Calculated properties

Within HSE06, Ge8Ru2AsP7 [P1] (close pair) (remark: doubtful: the reference from which the result counts may be unsound) is found to have a binding energy Eb of the defect pair (negative for attraction) of -0.006 eV.